{"formula": "PtTlRbI₆", "sg": "F4̄3m", "xc": "GGA-PBEsol", "unit-cell volume (36 atoms) [Å³]": 1327}
{"formula": "TiSnS₂Se₂", "sg": "P3m1", "xc": "DFT-LDA", "unit-cell volume [Å³]": 257.2, "number of atoms in the cell": 12, "volume per atom [Å³]": 21.44}
{"formula": "SiTe₂", "sg": "Ibam", "xc": "HSE06+D3", "unit-cell volume [Å³]": 437.9, "number of atoms in the cell": 12, "volume per atom [Å³]": 36.49}
{"formula": "Ag4Au5Zn", "sg": "P2/m", "xc": "HSE06 hybrid DFT", "unit-cell volume (Z = 1) [Å³]": 172.6, "volume per atom [Å³]": 17.26}